{"compound": "KCdSeF", "space_group": "P63mc", "method": "r2SCAN+rVV10", "electric field gradient (EFG) V_zz at selenium nuclei [×10²¹ V/m²]": -13.4, "Se quadrupolar asymmetry parameter η_Q": 0.00, "electric field gradient (EFG) V_zz at fluorine nuclei [×10²¹ V/m²]": 5.48, "F quadrupolar asymmetry parameter η_Q": 0.00}
{"compound": "CaRh4As3", "space_group": "P4/mmm", "method": "DFT-r2SCAN", "electric field gradient (EFG) V_zz at calcium nuclei [×10²¹ V/m²]": -1.21, "Ca quadrupolar asymmetry parameter η_Q": 0.00, "unsigned quadrupole coupling constant (QCC) of Ca [MHz]": 1.20, "position of the highest-frequency peak in the calcium NQR spectrum [MHz]": 0.256, "electric field gradient (EFG) V_zz at rhodium nuclei [×10²¹ V/m²]": -0.40, "Rh quadrupolar asymmetry parameter η_Q": 0.81}